* CsSnSb (cesium tin antimonide) (space group P6₃mc): vdW-DF-C09 softest optical mode frequency at q = 0 (negative if unstable) 35.42 cm⁻¹
* Cs₂GeCl₅I (space group I4mm), +1.5% biaxial strain in (110), no Poisson relaxation: r2SCAN softest optical mode frequency at q = 0 (negative if unstable) 33.08 cm⁻¹, mean clamped-ion dielectric constant 2.953, long-wavelength refractive index n∞ averaged over polarisation directions 1.718
* Cd6S5Se (space group Pmm2): r2SCAN softest optical mode frequency at q = 0 (negative if unstable) 32.16 cm⁻¹, average κL at 300 K 8.615 W m-1 K-1, mean phonon thermal conductivity κph at 300 K, excluding phonon-isotope scattering 8.853 W m-1 K-1
* Ba₂MgO₃ (barium magnesium oxide) (space group Immm): SevenNet-0 (machine-learned potential) softest optical mode frequency at q = 0 (negative if unstable) -243.1 cm⁻¹
* GaAl₂NP₂ (space group Imm2), P = 6 GPa: r2SCAN softest optical mode frequency at q = 0 (negative if unstable) 144.4 cm⁻¹, average κL at 300 K 37.63 W m-1 K-1, mean phonon thermal conductivity κph at 300 K, excluding phonon-isotope scattering 38.56 W m-1 K-1
* intermetallic NbNiCuAl (space group P6₃mc): PET-OMat-S (machine-learned potential) softest optical mode frequency at q = 0 (negative if unstable) 112.5 cm⁻¹
* pirquitasite (silver zinc tin sulfide) (space group I-4): PBEsol softest optical mode frequency at q = 0 (negative if unstable) 33.30 cm⁻¹, average κL at 300 K 1.415 W m-1 K-1, 300 K lattice thermal conductivity (LTC) transverse to the c axis 1.453 W m-1 K-1, κph ∥ c at 300 K 1.341 W m-1 K-1, mean phonon thermal conductivity κph at 300 K, excluding phonon-isotope scattering 1.421 W m-1 K-1
* CsGaCdBr₆ (cesium gallium cadmium bromide) (space group P312), fixed CsScCdBr₆ cell: MACE-MPA-0 (machine-learned potential) softest optical mode frequency at q = 0 (negative if unstable) 22.26 cm⁻¹